DFT results

[vdW-DF3-opt2] tungsten(VI) dioxydibromide (Cc, No. 9): calculated excess of a free layer's least direct gap over its band gap = 0.09 eV, depth of a free layer's highest filled level below the vacuum's = 6.95 eV, step in the vacuum level across a free layer = 0.00 eV, calculated excess of a free layer's band gap over the crystal's = -0.03 eV, net moment of a free layer = 0 μB per nm²
[rev-vdW-DF2] TiGeO3 (R-3): calculated excess of a free layer's least direct gap over its band gap = 0.29 eV, depth of a free layer's highest filled level below the vacuum's = 5.93 eV, step in the vacuum level across a free layer = 0.00 eV, calculated excess of a free layer's band gap over the crystal's = 0.64 eV, net moment of a free layer = 0 μB per nm²
[r²SCAN+D4] LiGeI3 (R3m, No. 160): calculated excess of a free layer's least direct gap over its band gap = 0.00 eV, depth of a free layer's highest filled level below the vacuum's = 6.58 eV, step in the vacuum level across a free layer = 1.21 eV, calculated excess of a free layer's band gap over the crystal's = -0.13 eV, net moment of a free layer = 0 μB per nm²
[rev-vdW-DF2] lithium phosphorodifluoridate (C2/m, No. 12): calculated excess of a free layer's least direct gap over its band gap = 0.00 eV, depth of a free layer's highest filled level below the vacuum's = 8.21 eV, step in the vacuum level across a free layer = 0.00 eV, calculated excess of a free layer's band gap over the crystal's = 0.24 eV, net moment of a free layer = 0 μB per nm²
[r²SCAN+rVV10] lithium perchlorate (Pmn2_1, No. 31): calculated excess of a free layer's least direct gap over its band gap = 0.00 eV, depth of a free layer's highest filled level below the vacuum's = 8.32 eV, step in the vacuum level across a free layer = 0.00 eV, calculated excess of a free layer's band gap over the crystal's = 0.20 eV, net moment of a free layer = 0 μB per nm²